{"formula": "La2NiRuO6", "sg": "P21/c", "case": "start: r²SCAN", "xc": "G₀W₀@r2SCAN", "spin splitting of the conduction band edge (r2SCAN+G0W0) [eV]": 1.02, "energy separation between the spin-up and spin-down valence band maxima in single-shot GW starting from r2SCAN [eV]": 0.54}